According to MACE-MPA-0 (machine-learned potential), Ga2InP3 (#119) has a conventional cell volume of 273.4 Å³ and a number of formula units Z of 2. According to revTPSS, γ′-trinickel aluminide has a unit-cell volume (Z = 1) of 43.40 Å³. At the r2SCAN+rVV10 level, AuNaTe3U (#63) shows a unit cell volume of 714.0 Å³ and a number of atoms in the cell of 24. According to r²SCAN, LuO3Rh (#62) has a cell volume of 221.2 Å³ and a number of atoms in the cell of 20.